Calculated properties

1. rhombohedral Sc2(CN2)3 in No. 167, electron transport: r2SCAN + SOC thermopower S with 1e+18 carriers/cm³ at 600 K -808 μV/K, thermopower S with 1e+19 carriers/cm³ at 600 K -609 μV/K, thermopower S with 1e+20 carriers/cm³ at 600 K -411 μV/K, thermopower S with 1e+21 carriers/cm³ at 600 K -213 μV/K